Calculations on a V_S center in NaCl-type SrS with r2SCAN+rVV10 with HSE06 band edges (remark: further charges may be stable) yield a trap level Et − Ev (2+/+) of 1.50 eV, a trap depth Ec − Et (2+/+) of 1.95 eV, a trap level Et − Ev (+/0) of 2.88 eV and a trap depth Ec − Et (+/0) of 0.56 eV.

Calculations on a Sn_Zn center in B4 ZnO with r2SCAN meta-GGA (remark: at or just beyond a band edge in HSE06) yield a trap level Et − Ev (+/0) of 1.53 eV.

Calculations on B on Ge's site in Al2GeSe (I-42d) with r2SCAN with HSE06 band edges yield a trap level Et − Ev (0/-) of 0.05 eV and a trap depth Ec − Et (0/-) of 1.76 eV.

With HSE06 hybrid DFT, we obtain for a Zr_Bi center in rhombohedral Bi2Se3 (#166) (remark: further charges may be stable) a trap level Et − Ev (+/0) of 0.79 eV and a trap depth Ec − Et (+/0) of 0.00 eV.

With HSE06 hybrid DFT, we obtain for a vanadium atom occupying an In lattice site in bixbyite In2O3 (#206) (Wyckoff 24d, x = 0.28, y = 0, z = 0.25) (remark: further charges may be stable) a trap level Et − Ev (2+/+) of 1.41 eV and a trap depth Ec − Et (2+/+) of 1.18 eV.

With r2SCAN+rVV10 with HSE06 band edges, we obtain for a H_i center in chalcopyrite CdSnP2 (remark: further charges may be stable) a trap level Et − Ev (+/-) of 1.14 eV and a trap depth Ec − Et (+/-) of 0.06 eV.

Calculations on a Sm_i center in Na3SmBr6 (#148) with r2SCAN+rVV10 with HSE06 band edges (remark: 4f levels left out) yield a trap level Et − Ev (0/-) of 5.26 eV and a trap depth Ec − Et (0/-) of 0.33 eV.

With PBE0, we obtain for Y on Hf's site next to a vacancy of O in HfZrO4 (Pc) (an ordered alloy) a trap level Et − Ev (+/0) of 4.26 eV, a trap level Et − Ev (0/-) of 4.70 eV and a trap level Et − Ev (-/3-) of 5.70 eV.

With r2SCAN with HSE06 band edges, we obtain for F on Se's site in YCuSe2 (P2/m) (site 2n at 0.26 0.5 0.17) a trap level Et − Ev (+/0) of 1.58 eV and a trap depth Ec − Et (+/0) of 0.02 eV.

With HSE06 hybrid DFT, we obtain for P on S's site in HfS2 (Fd-3m) a trap level Et − Ev (3+/-) of 0.85 eV and a trap depth Ec − Et (3+/-) of 0.58 eV.

With HSE06 hybrid DFT, we obtain for a V_S center in Cu2Al2Te3S (#5) a trap level Et − Ev (0/-) of 1.27 eV, a trap depth Ec − Et (0/-) of 0.79 eV, a trap level Et − Ev (-/2-) of 1.63 eV and a trap depth Ec − Et (-/2-) of 0.43 eV.

With HSE06 hybrid DFT, we obtain for a V_Si center in Ag2SiO3 (#19) a trap level Et − Ev (2-/3-) of 1.53 eV and a trap depth Ec − Et (2-/3-) of 0.49 eV.

With r2SCAN meta-GGA, we obtain for B_Si-O_i in β-Si3N4 (remark: the host may rearrange around B_Si–O_i(-3); B_Si–O_i can rearrange into a lower defect) a trap level Et − Ev (-/3-) of 2.36 eV.

Calculations on an O_i center in Sr2ZrO4 (#55) with r2SCAN with HSE06 band edges (remark: further charges may be stable) yield a trap level Et − Ev (+/0) of 1.04 eV, a trap depth Ec − Et (+/0) of 4.07 eV, a trap level Et − Ev (0/2-) of 2.17 eV and a trap depth Ec − Et (0/2-) of 2.94 eV.

With HSE06 hybrid DFT, we obtain for Be_Al-Zn_Al in wurtzite AlN a trap level Et − Ev (+/0) of 0.13 eV, a trap depth Ec − Et (+/0) of 5.46 eV, a trap level Et − Ev (0/-) of 0.85 eV, a trap depth Ec − Et (0/-) of 4.75 eV, a trap level Et − Ev (-/2-) of 1.76 eV and a trap depth Ec − Et (-/2-) of 3.84 eV.

With DD-RSH-CAM, we obtain for interstitial Zr in Ba3Zr2O7 (I4/mmm) a trap level Et − Ev (4+/2+) of 5.33 eV and a trap depth Ec − Et (4+/2+) of 0.60 eV.